Calculated properties

At the r2SCAN+rVV10 level, CrW2Se2S4 [R3m] shows a NN W–S separation of 2.41 Å and a NN Cr–Se separation of 2.44 Å.

According to r2SCAN meta-GGA, La3Co2(CN)2N [I4/mmm, no. 139] has a density of electronic states at εF of 0.27 per eV per atom.